PdMnSb (I-4m2); DFT-PBEsol (remark: not the ground state); cell volume 117.2 Å³; number of formula units Z 2; volume per atom 19.54 Å³
ScInGa2O6 (Imm2); DFT-r2SCAN; cell volume 450.8 Å³; number of atoms in the cell 40
LuSbSe (I4/mmm); CAM-B3LYP+SOC; cell volume (Z = 4) 298.0 Å³
Ba2HgO2I2 (C2/m); DFT (LDA); cell volume 377.2 Å³; number of atoms in the cell 14
BaNbNO2 (P4mm); SevenNet-0 (machine-learned potential); cell volume (5 atoms) 74.95 Å³
Sc2B3C (Pmma); DFT-r2SCAN; cell volume (12 atoms) 113.5 Å³
Zr2PdNi3Al2 (P3m1); DFT-HSE06; cell volume 120.7 Å³; number of formula units Z 1
Hf3AlGe5 (Amm2); DFT-r2SCAN; cell volume (36 atoms) 636.5 Å³
In2AlNSb2 (I-4m2); DFT-HSE06; cell volume 305.4 Å³; number of atoms in the cell 12
Ir7Sn (Fm-3m); DFT-PBEsol; cell volume (32 atoms) 468.6 Å³; volume per atom 14.64 Å³
ordered PbS0.4Se0.4Te0.2 (Amm2); DFT-PBE; cell volume 1222 Å³; number of atoms in the cell 40
AuIn2 (P4/nmm); DFT-PBEsol; cell volume (Z = 2) 134.0 Å³
AsTe (Fm-3m); DFT-HSE06; cell volume (8 atoms) 201.2 Å³; volume per atom 25.15 Å³
ordered Al0.5Ga0.5 (R-3m); AM05; cell volume (hexagonal axes, 6 atoms) 99.59 Å³; volume per atom 16.60 Å³
Sc6Pd2Ga3Sn (I4mm); DFT-HSE06; cell volume (24 atoms) 463.5 Å³
Ta2VAlN2 (P4/nmm); OFR2; cell volume (Z = 2) 141.3 Å³; volume per atom 11.77 Å³
In4AlN5 (C2/m); GFN1-xTB (tight binding); cell volume 270.6 Å³; number of atoms in the cell 20
Zr2N (P4_2/mnm); DFT-r2SCAN; cell volume 96.83 Å³; number of formula units Z 2
SnZn3 (Pm-3m); DFT-PBEsol; cell volume (4 atoms) 69.70 Å³; volume per atom 17.42 Å³
λ-MnO2; DFT-PBE; cell volume 529.9 Å³; number of formula units Z 16
PdNi4Zn5 (P4/mmm); DFT-r2SCAN; cell volume (10 atoms) 120.5 Å³
HfZr2Se6 (P-31m); SCAN+rVV10; cell volume 229.3 Å³; number of atoms in the cell 9; volume per atom 25.48 Å³
rock-salt PbSe; DFT-PBEsol; cell volume 226.7 Å³; number of formula units Z 4
ZrNiAl-type ErAgSn; DFT-r2SCAN; cell volume 206.7 Å³; number of formula units Z 3; volume per atom 22.97 Å³